DFT results

With PET-OMat-S (machine-learned potential), we obtain for ZnCo2Lu3 [P4/mmm] a volume of the conventional unit cell of 112.7 Å³ and a number of formula units Z of 1.
With PBEsol, we obtain for L12 LaSn3 [Pm-3m] a volume of the conventional unit cell (4 atoms) of 106.0 Å³.
Calculations on NiPtGe [P3m1] with PET-OMat-S (machine-learned potential) yield a volume of the conventional unit cell (Z = 2) of 87.30 Å³ and a volume per atom of 14.55 Å³.
Calculations on Al2In3As2P3 [Imm2] with r²SCAN+D3(BJ) yield a volume of the conventional unit cell of 483.1 Å³ and a number of formula units Z of 2.
Calculations on ScMn2C2 [Fddd] with r2SCAN yield a volume of the conventional unit cell of 430.4 Å³, a number of formula units Z of 8 and a volume per atom of 10.76 Å³.
With PBE, we obtain for ZrTaN2 [P3m1] a volume of the conventional unit cell (Z = 1) of 57.03 Å³.
With PET-MAD-S 1.6 (machine-learned potential), we obtain for AuAlS2 [P2/c] a volume of the conventional unit cell (Z = 2) of 150.8 Å³.
Calculations on Na3Mn2P3 [P21/m] with r2SCAN yield a volume of the conventional unit cell of 333.0 Å³, a number of formula units Z of 2 and a volume per atom of 20.81 Å³.
With PBE, we obtain for beta-Sn [I41/amd] a volume of the conventional unit cell of 113.6 Å³, a number of atoms in the cell of 4 and a volume per atom of 28.40 Å³.
With r2SCAN, we obtain for MnSr2TeO6 [P21/c] a volume of the conventional unit cell (Z = 2) of 259.0 Å³ and a volume per atom of 12.95 Å³.
With r2SCAN, we obtain for Mg3Cu2AgIn3 [P-62m] a volume of the conventional unit cell of 169.5 Å³, a number of atoms in the cell of 9 and a volume per atom of 18.83 Å³.
With PBE, we obtain for lead diselenite (PbSe2O5) [P21/c] a volume of the conventional unit cell of 523.8 Å³, a number of atoms in the cell of 32 and a volume per atom of 16.37 Å³.
With r2SCAN, we obtain for Ta2ScC3 [Immm] a volume of the conventional unit cell (12 atoms) of 136.6 Å³ and a volume per atom of 11.38 Å³.
Calculations on SnHg3Li3 [Cmmm] with r²SCAN+rVV10 yield a volume of the conventional unit cell of 542.1 Å³ and a number of formula units Z of 4.
Calculations on cubic zirconium(IV) carbide with LDA yield a volume of the conventional unit cell of 100.0 Å³ and a number of formula units Z of 4.
Calculations on La2TeS2 [P-3m1] with HSE06+D3 yield a volume of the conventional unit cell (Z = 1) of 144.0 Å³ and a volume per atom of 28.81 Å³.
Calculations on CrLaGe3 [P63/mmc] with PBEsol yield a volume of the conventional unit cell (10 atoms) of 183.7 Å³.
Calculations on HgCuTi2 [P4/nmm] with r2SCAN yield a volume of the conventional unit cell (Z = 2) of 131.8 Å³.
With PBEsol, we obtain for CuPt12Fe3 [P4/mmm] (remark: not the ground state) a volume of the conventional unit cell (Z = 1) of 228.7 Å³.
Calculations on α-quartz beryllium difluoride with r²SCAN+U yield a volume of the conventional unit cell (Z = 3) of 97.47 Å³.
With HSE06, we obtain for GaInAs2 [R-3m] a volume of the conventional unit cell (hexagonal axes) of 627.3 Å³ and a number of atoms in the cell of 24.
With r2SCAN, we obtain for ZrHfSbAs [P-6m2] a volume of the conventional unit cell of 176.3 Å³ and a number of atoms in the cell of 8.
With r²SCAN+rVV10, we obtain for ZrTaSe2Te2 [P3m1] a volume of the conventional unit cell of 157.8 Å³, a number of formula units Z of 1 and a volume per atom of 26.29 Å³.
Calculations on Zr2GaC [P63/mmc] with r2SCAN yield a volume of the conventional unit cell (8 atoms) of 136.1 Å³.
With PBEsol, we obtain for Mg2LuWO6 [R3] a volume of the conventional unit cell (hexagonal axes) of 337.4 Å³ and a number of atoms in the cell of 30.
Calculations on Li3NaI3Cl [Pm-3m] with HSE06 yield a volume of the conventional unit cell of 216.2 Å³ and a number of formula units Z of 1.
With r2SCAN, we obtain for NiCoFe [Pnma] a volume of the conventional unit cell of 132.3 Å³, a number of atoms in the cell of 12 and a volume per atom of 11.03 Å³.
With r2SCAN, we obtain for MoTi2N4 [Cmmm] a volume of the conventional unit cell (Z = 2) of 148.0 Å³.
Calculations on IrNi3Ti6Al2 [P3m1] with PBEsol yield a volume of the conventional unit cell of 169.7 Å³ and a number of atoms in the cell of 12.
With PBEsol, we obtain for Ti2Hf3N6 [R-3m] a volume of the conventional unit cell (hexagonal axes) of 381.8 Å³ and a number of formula units Z of 3.
Calculations on B2 AgSc with vdW-DF2 yield a volume of the conventional unit cell of 43.16 Å³, a number of atoms in the cell of 2 and a volume per atom of 21.58 Å³.
With r²SCAN+rVV10, we obtain for Cu3VP2 [C2/m] a volume of the conventional unit cell (Z = 24) of 1803 Å³ and a volume per atom of 12.52 Å³.